Calculated properties

formula	space group	functional	result
ScMgCsF6	Imma, No. 74	DFT-r2SCAN	electron DOS effective mass 16 m₀; effective DOS N_c (T = 300 K) 1.6e+21 cm^-3; energy difference between the first and second conduction bands 0.01 eV; effective mass of a hole (m*_h) 21 m₀; effective hole mass for density of states calculations 12 m₀; N_V (300 K) 1.1e+21 cm^-3
C4H6PtS6	P2_1/c, No. 14	r2SCAN+rVV10	electron DOS effective mass 2.6 m₀; effective DOS N_c (T = 300 K) 1.1e+20 cm^-3; energy difference between the first and second conduction bands 0.00 eV; effective mass of a hole (m*_h) 2.2 m₀; effective hole mass for density of states calculations 3.1 m₀; N_V (300 K) 1.4e+20 cm^-3
Ac2CdTcO6	C2/m	DFT-r2SCAN	electron DOS effective mass 2.4 m₀; effective DOS N_c (T = 300 K) 9.4e+19 cm^-3; energy offset of the next same-spin conduction band 0.06 eV; effective mass of a hole (m*_h) 5.3 m₀; effective hole mass for density of states calculations 9.8 m₀; N_V (300 K) 7.7e+20 cm^-3
C22H36MnN6O12	P-1, No. 2	r2SCAN+rVV10	electron DOS effective mass 4.4 m₀; effective DOS N_c (T = 300 K) 2.3e+20 cm^-3; energy offset of the next same-spin conduction band 0.24 eV; E_CBM(opposite spin) − E_CBM 0.02 eV; effective mass of a hole (m*_h) 31 m₀; effective hole mass for density of states calculations 8.7 m₀
gamma-S	P2/c	r2SCAN+rVV10	electron DOS effective mass 4.3 m₀; effective DOS N_c (T = 300 K) 2.2e+20 cm^-3; energy difference between the first and second conduction bands 0.00 eV; effective mass of a hole (m*_h) 2.1 m₀; effective hole mass for density of states calculations 3.4 m₀; N_V (300 K) 1.5e+20 cm^-3
ZrK2Se3	Cmcm, No. 63	r2SCAN+rVV10	electron DOS effective mass 1.2 m₀; effective DOS N_c (T = 300 K) 3.3e+19 cm^-3; energy difference between the first and second conduction bands 0.97 eV; effective mass of a hole (m*_h) 0.69 m₀; effective hole mass for density of states calculations 1.3 m₀; N_V (300 K) 3.6e+19 cm^-3
CuZrF6 (copper(II) hexafluorozirconate)	P-1, No. 2	DFT-r2SCAN	electron DOS effective mass 20 m₀; effective DOS N_c (T = 300 K) 2.3e+21 cm^-3; energy offset of the next same-spin conduction band 3.31 eV; effective mass of a hole (m*_h) 27 m₀; effective hole mass for density of states calculations 13 m₀; N_V (300 K) 1.2e+21 cm^-3
CaBiTiP3O12	R3c, No. 161	DFT-r2SCAN	electron DOS effective mass 33 m₀; effective DOS N_c (T = 300 K) 4.8e+21 cm^-3; energy difference between the first and second conduction bands 0.00 eV; effective mass of a hole (m*_h) 2.0 m₀; effective hole mass for density of states calculations 1.9 m₀; N_V (300 K) 6.5e+19 cm^-3
HfGa2Ba3O8	P-3m1, No. 164	DFT-r2SCAN	electron DOS effective mass 0.43 m₀; effective DOS N_c (T = 300 K) 7.1e+18 cm^-3; energy difference between the first and second conduction bands 0.49 eV; effective mass of a hole (m*_h) 5.1 m₀; effective hole mass for density of states calculations 6.9 m₀; N_V (300 K) 4.6e+20 cm^-3
KAg(NO3)2 (potassium silver nitrate)	P2_1/c, No. 14	DFT-r2SCAN	electron DOS effective mass 2.4 m₀; effective DOS N_c (T = 300 K) 9.5e+19 cm^-3; energy difference between the first and second conduction bands 0.00 eV; effective mass of a hole (m*_h) 12 m₀; effective hole mass for density of states calculations 9.5 m₀; N_V (300 K) 7.3e+20 cm^-3
GaBF4	I-42m, No. 121	DFT-r2SCAN	electron DOS effective mass 2.3 m₀; effective DOS N_c (T = 300 K) 8.9e+19 cm^-3; energy difference between the first and second conduction bands 1.20 eV; effective mass of a hole (m*_h) 3.2 m₀; effective hole mass for density of states calculations 7.1 m₀; N_V (300 K) 4.8e+20 cm^-3
FeOF (iron oxyfluoride)	P2_1, No. 4	r2SCAN+U	electron DOS effective mass 11 m₀; effective DOS N_c (T = 300 K) 9.4e+20 cm^-3; energy offset of the next same-spin conduction band 0.02 eV; effective mass of a hole (m*_h) 2.4 m₀; effective hole mass for density of states calculations 3.3 m₀; N_V (300 K) 1.5e+20 cm^-3
Li2WP2O8	P2_1/c, No. 14	r2SCAN+U	electron DOS effective mass 4.2 m₀; effective DOS N_c (T = 300 K) 2.2e+20 cm^-3; energy offset of the next same-spin conduction band 0.05 eV; E_CBM(opposite spin) − E_CBM 0.99 eV; effective mass of a hole (m*_h) 5.1 m₀; effective hole mass for density of states calculations 3.9 m₀
AuGdSrSe3	Cmcm, No. 63	r2SCAN+rVV10	electron DOS effective mass 1.5 m₀; effective DOS N_c (T = 300 K) 4.4e+19 cm^-3; energy offset of the next same-spin conduction band 0.17 eV; effective mass of a hole (m*_h) 0.66 m₀; effective hole mass for density of states calculations 0.80 m₀; N_V (300 K) 1.8e+19 cm^-3
BaSrMnSe3	Pnma	r2SCAN+rVV10	electron DOS effective mass 0.69 m₀; effective DOS N_c (T = 300 K) 1.4e+19 cm^-3; energy offset of the next same-spin conduction band 0.05 eV; effective mass of a hole (m*_h) 2.6 m₀; effective hole mass for density of states calculations 2.4 m₀; N_V (300 K) 9.4e+19 cm^-3
PuEr2Cs3S6	C2/m, No. 12	r2SCAN+rVV10	electron DOS effective mass 6.0 m₀; effective DOS N_c (T = 300 K) 3.7e+20 cm^-3; energy offset of the next same-spin conduction band 0.03 eV; E_CBM(opposite spin) − E_CBM 0.24 eV; effective hole mass for density of states calculations 13 m₀; N_V (300 K) 1.1e+21 cm^-3